Computed values

CdAu₂SiTe₄ (space group I4̄2m, tetragonal) by r²SCAN+rVV10 => unit cell volume 486.1 Å³, number of formula units Z 2, volume per atom 30.38 Å³
TaS2 (space group Pa-3) by DFT (LDA) => unit cell volume 212.6 Å³, number of atoms in the cell 12
Mn₂VAl (space group Fm3̄m, cubic) by DFT-r2SCAN => unit cell volume 221.9 Å³, number of atoms in the cell 16
CaBi2 (space group C2/m) by r²SCAN+rVV10 => unit cell volume 403.9 Å³, number of formula units Z 4
Cs2Na2SeTe (space group P4mm) by SCAN => unit cell volume 220.8 Å³, number of formula units Z 1, volume per atom 36.80 Å³
NbPt (space group P4/mmm, tetragonal) by AM05 => unit cell volume (Z = 1) 31.71 Å³
H4MnP3NS6 (space group R3) by PET-OMat-S (machine-learned potential) => unit cell volume (hexagonal axes) 809.6 Å³, number of atoms in the cell 45
ErScAuGa (space group F4̄3m, cubic) by DFT-PBEsol => unit cell volume (16 atoms) 326.7 Å³
TaN (space group P63mc) by PBE+SOC => unit cell volume (4 atoms) 52.46 Å³, volume per atom 13.12 Å³
PbZr₃O₈ (space group P1, triclinic) by DFT-r2SCAN => unit cell volume (Z = 1) 142.0 Å³, volume per atom 11.83 Å³
In₂O₃ (space group Pnnm, orthorhombic) by DFT-HSE06 => unit cell volume (Z = 2) 178.5 Å³
Ir3Rh3Al2 (space group Pmmm) by DFT-PBEsol => unit cell volume 109.9 Å³, number of atoms in the cell 8
Ge3N4 (space group P31c) by DFT-r2SCAN => unit cell volume (Z = 4) 347.1 Å³
HfWO₂ (space group P6̄, hexagonal) by DFT-PBE => unit cell volume (12 atoms) 144.4 Å³, volume per atom 12.03 Å³
Fe₈CoNi (space group P3m1, trigonal) by DFT-PBEsol => unit cell volume 99.42 Å³, number of atoms in the cell 10
B20 CoGe by PET-OMat-S (machine-learned potential) => unit cell volume 99.93 Å³, number of formula units Z 4
NiPtF6 (space group R-3) by DFT-r2SCAN => unit cell volume (hexagonal axes, Z = 3) 285.3 Å³
Si5Ge3 (space group P-43m) by DFT-r2SCAN => unit cell volume 169.1 Å³, number of formula units Z 1
MgCdSSe (space group P3m1, trigonal) by PBEsol+D3 => unit cell volume (4 atoms) 98.87 Å³
Mg₂Pd₄CuSb (space group R3̄m, rhombohedral) by DFT-r2SCAN => unit cell volume (hexagonal axes) 375.6 Å³, number of formula units Z 3, volume per atom 15.65 Å³
Hg₄TeSe₃ (space group Pm, monoclinic) by PET-OMat-S+D3(BJ) (machine-learned potential) => unit cell volume (8 atoms) 229.0 Å³
Cd₆Te₅Se (space group P31m, trigonal) by TM => unit cell volume 400.4 Å³, number of atoms in the cell 12, volume per atom 33.36 Å³
AgSbO₃ (space group F4̄3m, cubic) by DFT-r2SCAN => unit cell volume (Z = 16) 1086 Å³, volume per atom 13.58 Å³
Ga3BP4 (space group R3m) by DFT-PBE => unit cell volume (hexagonal axes, Z = 3) 444.6 Å³, volume per atom 18.53 Å³